First-principles data

1. orthorhombic PtNi3Ge2Si2 (Amm2): HISS+SOC calculated band gap 0.00 eV
2. orthorhombic Ag2BiAlS4 (Pmn21): r2SCAN meta-GGA elastic constant (C11) 111 GPa, elastic constant (C12) 48.3 GPa, elastic constant (C13) 50.8 GPa, elastic constant (C22) 51.9 GPa, elastic constant (C23) 25.1 GPa, elastic constant (C33) 69.3 GPa
3. monoclinic Rb2Ag4S3 (C2/m), Sr substituting for Ag, on the 4i (0.48, 0, 0.87) site: r2SCAN with HSE06 band edges transition level above valence band (+1/0) 0.92 eV, transition level below conduction band (+1/0) 0.02 eV
4. tetragonal VCo3Ni4 (I4/mmm), double counting: fixed, bands: r2scan, kelvin: 600: r2SCAN+DMFT at 600 K with a fixed double counting magnetic ions' share of the states at the poorer edge of the gap by DMFT, taken as 0 if there is no gap or a wide band sets it 0.00 %